Simulation summary

When antifluorite sodium selenide (on the r2SCAN+rVV10 structure) is calculated with B3LYP, the calculated bandgap is 3.5 eV.

We ran r2SCAN+rVV10 on C8H6Cu2I2N2 (P21/c) and found that its conduction-band effective mass at 15° from the a axis is 7.7 m_e, its m_e* at 15° from the ab-plane normal is 23 m_e and its electron mass parallel to the b-axis is 32 m_e.

We ran r²SCAN on MgNi4Sb (F-43m) and found that its density of states at the Fermi energy is 0.82 per eV per atom.

We ran rVV10 on Ag substituting for Mn (next to 3 Br and 3 Cl) in Mn2Cl2BrI (Cm) (1 in 8) and found that its ΔE_sub is 1.4 eV.

When MnCo5Ga2 (I4/mmm) is calculated with r²SCAN, the (ρλ)_max (worst transport axis) is 15.2 ×10⁻¹⁶ Ω m² and the degree of transport spin polarisation is 75 %.

When NaTlOsCl6 (C2) is calculated with r2SCAN+rVV10, the magnetic moment is 0.0 μB per atom.

When Rb2Pd3Se4 (Fddd) is calculated with r2SCAN+rVV10 and r2SCAN, the strongest infrared line wavenumber is 218 cm-1, the band strength A of the most intense IR absorption is 67.8 km/mol, the infrared intensity sum is 348 km/mol and the highest polar LO phonon frequency is 253 cm-1.

We ran r2SCAN+rVV10 on FeNb2S4 (P-3m1) (remark: metallic, and in good metals electrons carry most of the heat) and found that its B/G is 1.59, its longitudinal wave speed c_L is 5.07 km/s, its transverse sound velocity is 2.97 km/s, its mean sound speed is 3.29 km/s, its T_Debye is 382 K and its amorphous limit of the lattice thermal conductivity is 0.93 W/(m·K).

When CuGaTe2 (R3m) is calculated with r2SCAN+SOC (remark: The undoped crystal's own electrons and holes change the coefficient by 10 μV/K or more up to 10²⁰ per cm³ at 300 K, up to 10²¹ at 600 K and up to 10²¹ at 900 K, and the second set's often at heavier doping and lower temperature too. Those values, of which some even have their sign reversed, hang on the overlap, and on giving electrons and holes the same relaxation time. r2SCAN can close a real gap. HSE06 gives these bands no gap), the undoped electrical conductivity over relaxation time along the a axis at 300 K is 36 ×10¹⁸ per Ω m s, the undoped electrical conductivity over relaxation time along the a axis at 600 K is 42 ×10¹⁸ per Ω m s, the undoped electrical conductivity over relaxation time along the a axis at 900 K is 50 ×10¹⁸ per Ω m s, the c-axis electrical conductivity per relaxation time σ/τ of the undoped material at 300 K is 30 ×10¹⁸ per Ω m s, the c-axis electrical conductivity per relaxation time σ/τ of the undoped material at 600 K is 32 ×10¹⁸ per Ω m s and the c-axis electrical conductivity per relaxation time σ/τ of the undoped material at 900 K is 36 ×10¹⁸ per Ω m s.

We ran HSE06+D3 on InBrCl2 (P1) and found that its max. Γ phonon freq. (computed cell) is 276.3 cm-1 and its enthalpy of mixing ΔH_mix from the C2/m end members InCl3 and InBr3 is 2.681 meV/atom.

When P on N's site in Li2CN2 (I4/mmm) is calculated with r2SCAN with HSE06 band edges, the E_ZPL (electron capture, initial charge +1) is 3.77 eV, the relaxation energy for electron capture in charge state +1 is 0.76 eV, the mean phonon energy of the q → q − 1 electron-capture transition with q = +1 is 93 meV, the lower bound on the Huang–Rhys factor S for electron capture in charge state +1 is 8.2, the classical barrier height E_b for radiationless electron capture at defect charge +1 is 2.95 eV and the emission peak energy for radiative electron capture in charge state +1 is 3.01 eV.

When Y3MgCu2AgIn2 (Amm2) is calculated with r²SCAN, the (ρλ)_max (worst transport axis) is 29.1 ×10⁻¹⁶ Ω m².